Computed values

Fe₃SnZr₂ in #194 was studied in r2SCAN meta-GGA, where its formation energy from the elements equals -0.2 eV atom⁻¹.
GaHNbTi₂ in #123 was studied in r2SCAN meta-GGA, where its formation energy from the elements equals -0.4 eV atom⁻¹.
Within DFT-LDA, CdHgS₈Zn₆ in #156 (remark: doubtful: it includes the strain energy of another functional's geometry) is found to have a formation energy from the elements of -0.8 eV atom⁻¹.
Within DFT (PBEsol), F₆HgKLiRb in #129 is found to have a formation energy from the elements of -2.2 eV atom⁻¹.
Within r2SCAN meta-GGA, TiVCo in P4/nmm is found to have a formation energy from the elements of -0.2 eV atom⁻¹.
Au₃Cu₄Ni in #139 was studied in r2SCAN meta-GGA, where its formation energy from the elements equals 0.0 eV atom⁻¹.
Within r2SCAN+rVV10, CuGe₂InP₄ in #112 is found to have a formation energy from the elements of -0.2 eV atom⁻¹.
Within r2SCAN meta-GGA, Li₄NpO₅ in #87 is found to have a formation energy from the elements of -2.6 eV atom⁻¹.
Within MACE-MPA-0 (machine-learned potential), Al₆CuPt in #123 is found to have a formation energy from the elements of -0.3 eV atom⁻¹.
Within r2SCAN+rVV10, C₁₂H₃₀N₂O₇ in #146 is found to have a formation energy from the elements of -0.4 eV atom⁻¹.
CoNiO₄Y in #62 was studied in r2SCAN+U, where its formation energy from the elements equals -2.1 eV atom⁻¹.
Au₄Cu₂Y in #139 was studied in r2SCAN meta-GGA, where its formation energy from the elements equals -0.4 eV atom⁻¹.